With r2SCAN meta-GGA, we obtain for BaGe4O9 (space group P321) an electron density of states mass of 0.39 m_e, an effective density of conduction states at 300 K of 6e+18 per cm³, a distance to the next conduction band of 1.57 eV, a hole mass of 4.9 m_e, a hole density of states mass of 12 m_e and an effective density of valence states at 300 K of 1e+21 per cm³.